At the DFT (r2SCAN) level, K₂Hf₂O₅ (#52) shows a field gradient Vzz (K) of -4.60 ×10²¹ V/m², a field gradient's asymmetry (K) of 0.03, a quadrupole coupling size (K) of 6.70 MHz, a highest NQR line (K) of 3.35 MHz, a field gradient Vzz (Hf) of -10.7 ×10²¹ V/m² and a field gradient's asymmetry (Hf) of 0.34.